{"compound": "intermetallic TaMo", "space_group": "Cmmm", "method": "GGA-PBE", "cell volume (Z = 2) [Å³]": 67.55}
{"compound": "Se₂MoO₉", "space_group": "Cmmm", "method": "GGA-PBEsol", "volume of the conventional unit cell [Å³]": 314.3, "number of formula units Z": 2}
{"compound": "chromium boride (CrB)", "space_group": "Cmcm", "method": "MS-PBEl", "volume of the conventional unit cell [Å³]": 65.91, "number of atoms in the cell": 8, "volume per atom [Å³]": 8.238}
{"compound": "titanium niobium vanadium nitride (TiNbV₂N₄)", "space_group": "P3m1", "method": "DFT-LDA", "unit-cell volume (8 atoms) [Å³]": 84.41, "volume per atom [Å³]": 10.55}
{"compound": "magnesium lanthanum nitride (MgLa₂N₂)", "space_group": "I4/mmm", "method": "GGA-PBEsol", "cell volume V (10 atoms) [Å³]": 188.9}
{"compound": "CuAgCdSnSe4", "space_group": "I-4", "method": "LDA+U", "cell volume V (Z = 2) [Å³]": 396.6}
{"compound": "intermetallic ReCu₅AgBe₃", "space_group": "P4mm", "method": "r²SCAN", "cell volume V (10 atoms) [Å³]": 112.6}
{"compound": "intermetallic BaMgCu₂", "space_group": "R3m", "method": "r²SCAN", "unit cell volume (hexagonal axes, Z = 3) [Å³]": 303.4}
{"compound": "WV5N3", "space_group": "P3m1", "method": "GGA-PBEsol", "unit-cell volume (9 atoms) [Å³]": 95.06}
{"compound": "ordered Cd₀.₂Hg₀.₈S", "space_group": "F222", "method": "PET-MAD-S 1.6+D3(BJ) (machine-learned potential)", "conventional cell volume (40 atoms) [Å³]": 1023}
{"compound": "strontium nickel osmium phosphide (SrNiOsP₂)", "space_group": "I4̄m2", "method": "r²SCAN", "cell volume V (10 atoms) [Å³]": 177.5, "volume per atom [Å³]": 17.75}
{"compound": "ordered InTe₀.₅Se₀.₂₅S₀.₂₅", "space_group": "Fmm2", "method": "DFT-LDA", "volume of the conventional unit cell (32 atoms) [Å³]": 887.4}
{"compound": "NiKPO₄", "space_group": "R3̄", "method": "r2SCAN+U", "cell volume V (hexagonal axes, 42 atoms) [Å³]": 568.7}
{"compound": "cobalt telluride (CoTe₅)", "space_group": "P2/m", "method": "HSE", "remark": "doubtful: it relaxed to a cell whose proportions differ from the given one's by over 8%", "unit-cell volume (6 atoms) [Å³]": 179.8}
{"compound": "LuSc5Se4Te4", "space_group": "P-1", "method": "MACE-MPA-0 (machine-learned potential)", "cell volume (14 atoms) [Å³]": 372.6, "volume per atom [Å³]": 26.61}
{"compound": "Ta2NiS5", "space_group": "Cmcm", "method": "PBE+D3", "unit cell volume (Z = 4) [Å³]": 606.7}
{"compound": "sodium lanthanum titanium oxide (NaLaTi₂O₆)", "space_group": "Pmn2₁", "method": "r2SCANh", "unit cell volume (20 atoms) [Å³]": 228.8}
{"compound": "GeZn2O4", "space_group": "I-42m", "method": "GGA-PBE", "conventional cell volume [Å³]": 191.2, "number of atoms in the cell": 14}
{"compound": "Te", "space_group": "C2", "method": "GGA-PBEsol", "conventional cell volume (6 atoms) [Å³]": 192.0, "volume per atom [Å³]": 32.00}
{"compound": "ZrNiSi", "space_group": "Imma", "method": "SCAN", "unit-cell volume (Z = 4) [Å³]": 170.3}
{"compound": "zirconium nickel silicide (Zr₃NiSi₃)", "space_group": "C2/m", "method": "r²SCAN", "volume of the conventional unit cell (Z = 4) [Å³]": 461.4, "volume per atom [Å³]": 16.48}
{"compound": "bismuth bromide (BiBr₃)", "space_group": "P3̄1m", "method": "PBE+D3(BJ)", "unit cell volume [Å³]": 282.8, "number of formula units Z": 2}
{"compound": "zirconium silicide (Zr₂Si)", "space_group": "I4/mcm", "method": "GGA-PBEsol", "volume of the conventional unit cell [Å³]": 226.1, "number of formula units Z": 4, "volume per atom [Å³]": 18.85}
{"compound": "WTc3", "space_group": "P42/mmc", "method": "r²SCAN", "cell volume (8 atoms) [Å³]": 118.9}